* Ta₂MoSeS₅ (Cm, monoclinic): r2SCAN+rVV10 energy above hull (E_hull) 18 meV/atom, cohesive energy per atom 5.61 eV/atom, electronic DOS g(EF) 0.44 per eV per atom, bare Sommerfeld coefficient 9.27 mJ/(mol K²), crystal density 6.61 g cm⁻³, DFT+SOC formation energy -1.077 eV/atom
* Fe₃Ga₂, (101̄1)-oriented film, thickness of about 8 Å, with substitution of the outermost Fe by Mo: PBEsol+DMFT γ 47.150 mJ/(mol K²)
* doubly substituted Cu₃Sn (Cu → Pt at 6 of 30 Cu sites, Sn → Sb at 2 of 10 Sn sites): r2SCAN (remark: it fails the test of stability) volume change relative to the constituent elements -9.77 %, energy of formation ΔEf -0.117 eV/atom, ΔE vs. competing phases 0.11 eV/atom
* PdCu₆ (R3̄m, rhombohedral): r2SCAN energy above hull (E_hull) 44 meV/atom, cohesive energy per atom 3.94 eV/atom, electronic DOS g(EF) 0.29 per eV per atom, bare Sommerfeld coefficient 4.83 mJ/(mol K²), crystal density 9.61 g cm⁻³
* Zr3PtC (Imma): r2SCAN energy above hull (E_hull) 17 meV/atom, cohesive energy per atom 7.00 eV/atom, electronic DOS g(EF) 0.35 per eV per atom, bare Sommerfeld coefficient 4.20 mJ/(mol K²), crystal density 8.87 g cm⁻³, DFT+SOC formation energy -0.932 eV/atom
* Y3Pd2Si3 (Cmcm): r2SCAN energy above hull (E_hull) 4 meV/atom, cohesive energy per atom 5.33 eV/atom, electronic DOS g(EF) 0.30 per eV per atom, bare Sommerfeld coefficient 5.60 mJ/(mol K²), crystal density 5.96 g cm⁻³
* Ag₃Zn₄F₁₂ (Im3̄, cubic): r2SCAN entropy of lattice vibrations at 50 K 61 J/(mol K), entropy of lattice vibrations at 100 K 186 J/(mol K), entropy of lattice vibrations at 200 K 410 J/(mol K), entropy of lattice vibrations at 298 K 572 J/(mol K), entropy of lattice vibrations at 600 K 884 J/(mol K), entropy of lattice vibrations at 1000 K 1123 J/(mol K)
* Mn₃Co₅ (Pmm2, orthorhombic): PBEsol+DMFT γ 42.976 mJ/(mol K²)